DFT results

| Compound | Space group | Functional | Result |
|---|---|---|---|
| PrCoBi | Pnma, #62 | DFT (PBE) | volume of the unit cell 277.4 Å³; number of formula units Z 4 |
| Fe₆AgNi | P6̄m2, #187 | DFT (PBEsol) | cell volume (8 atoms) 90.90 Å³ |
| TlNa₂AgO₂ | I4mm, #107 | PBE+D3 | unit cell volume 214.3 Å³; number of formula units Z 2; volume per atom 17.86 Å³ |
| SiBAsO₆ | C2, #5 | r2SCAN+rVV10 | unit cell volume 430.2 Å³; number of formula units Z 4; volume per atom 11.95 Å³ |
| GaAl₃N₂P₂ | P3m1, #156 | DFT (r2SCAN) | unit cell volume (8 atoms) 122.6 Å³ |
| Ag₄Au₄Sn | I4/mmm, #139 | DFT (r2SCAN) | cell volume (Z = 2) 324.0 Å³ |
| MnTiO₄ | Cmmm, #65 | r2SCAN+rVV10 | cell volume 117.0 Å³; number of atoms in the cell 12 |
| GeSnO₄ | P6₃mc, #186 | DFT (r2SCAN) | conventional cell volume (12 atoms) 293.3 Å³ |
| KLiNb₂O₆ | R3, #146 | HSE06+D3 | volume of the unit cell (hexagonal axes, 30 atoms) 359.4 Å³; volume per atom 11.98 Å³ |
| V₃Hf₂Ta₃C₈ | Pm, #6 | PET-OMAD-S (machine-learned potential) | unit cell volume 168.5 Å³; number of formula units Z 1 |
| MgPt₂Al | P4/mmm, #123 | hybrid DFT (HSE06) | cell volume V (4 atoms) 59.75 Å³ |
| Sn₇Pb₇Si₂ | P3m1, #156 | DFT (PBEsol) | unit cell volume (Z = 1) 565.1 Å³ |
| BaMgAg | P4/nmm, #129 | DFT (PBEsol) | unit cell volume 181.1 Å³; number of formula units Z 2 |
| Sc₂GaN₃ | P2/m, #10 | DFT (LDA) | volume of the unit cell 124.5 Å³; number of formula units Z 2 |
| rock-salt ScN | Fm-3m | DFT (PBEsol) | volume of the conventional unit cell 89.08 Å³; number of atoms in the cell 8 |
| Ba2NbTiO6 | P4/mmm | SevenNet-0 (machine-learned potential) | conventional cell volume (Z = 1) 137.9 Å³; volume per atom 13.79 Å³ |
| Sb₃AsI₁₂Br₈Cl₂₄ | P1̄, #2 | rev-vdW-DF2 | volume of the conventional unit cell (48 atoms) 1563 Å³; volume per atom 32.57 Å³ |
| L12 TiCo₃ | Pm3̄m, #221 | MEAM (force field) | volume of the unit cell 46.85 Å³; number of formula units Z 1; volume per atom 11.71 Å³ |
| NiPd₂ | Immm, #71 | DFT (r2SCAN) | unit-cell volume (Z = 2) 82.08 Å³ |
| scheelite-type YVO₄ | - | hybrid DFT (HSE06) | unit cell volume 282.1 Å³; number of formula units Z 4; volume per atom 11.76 Å³ |
| CaPb2IrO6 | P21/c | DFT (r2SCAN) | unit cell volume (Z = 2) 279.0 Å³ |
| hexagonal CdSe | - | SOGGA | volume of the conventional unit cell (Z = 2) 111.8 Å³ |
| In₂Ga₂Se₃Te | Pm, #6 | PBEsol+D3(BJ) | volume of the conventional unit cell 217.6 Å³; number of formula units Z 1; volume per atom 27.20 Å³ |
| InSb₂S₄Cl | C2/m, #12 | HSE06+D3 | unit cell volume (32 atoms) 740.5 Å³; volume per atom 23.14 Å³ |
| VCr2O6 | P42/mnm | PBE+U | cell volume 183.8 Å³; number of atoms in the cell 18 |
| AgAlSe₂ | P6₃/mmc, #194 | DFT (r2SCAN) | cell volume 185.4 Å³; number of atoms in the cell 8 |
| Bi2ZnB2O7 | Pba2 | DFT (PBEsol) | volume of the conventional unit cell 578.9 Å³; number of formula units Z 4 |
| SrCa₂GeI₂ | C2/m, #12 | r2SCAN+rVV10 | unit cell volume 836.4 Å³; number of formula units Z 4; volume per atom 34.85 Å³ |
| Cd₃SiO | Imma, #74 | MACE-MPA-0 (machine-learned potential) | unit cell volume 376.1 Å³; number of formula units Z 4; volume per atom 18.80 Å³ |
| Cr₂SeCl₈ | C2/m, #12 | r2SCAN+rVV10 | cell volume V 527.8 Å³; number of formula units Z 2 |
| MnP-type PdSi | Pnma, #62 | hybrid DFT (HSE06) | cell volume 117.0 Å³; number of formula units Z 4; volume per atom 14.62 Å³ |
| Ca₂ClFAt₂ | P4̄m2, #115 | r2SCAN+D3(BJ) | volume of the conventional unit cell (6 atoms) 172.6 Å³ |